Computed values

Task: estimate the r²SCAN+rVV10 result for B2TeO5 [C2/c].
Answer: electron mass within layers 2.9 m_e, electron density of states mass 3.9 m_e, effective density of conduction states at 300 K 1.9e+20 per cm³, distance to the next conduction band 0.00 eV, hole mass 8.8 m_e and hole mass within layers 11 m_e

Task: estimate the RPBE result for the (001) face of Ni3Zr2P3 [Pnma].
Answer: adsorption energy of H by RPBE -0.52 eV, adsorption energy of OH by RPBE -1.13 eV and adsorption energy of H less that of OH by RPBE 0.61 eV

Task: estimate the DFT-r2SCAN result for GaScZnO4 [R3m].
Answer: field gradient Vzz (Zn) -0.27 ×10²¹ V/m², field gradient's asymmetry (Zn) 0.00, quadrupole coupling size (Zn) 0.808 MHz, highest NQR line (Zn) 0.242 MHz, field gradient Vzz (Sc) 4.36 ×10²¹ V/m² and field gradient's asymmetry (Sc) 0.00

Task: estimate the r²SCAN+DMFT at 600 K with a fixed double counting, paramagnetic result for G-phase Al16Ni7Ti6.
Answer: paramagnet's gap by DMFT 0.0 eV, mass enhancement by DMFT 1.10, electronic heat capacity coefficient γ by DMFT, per formula unit 25.3 mJ/(mol K²), largest instantaneous local moment along one axis by DMFT 1.63 μB and paramagnet's largest lasting local moment along one axis by DMFT 0.10 μB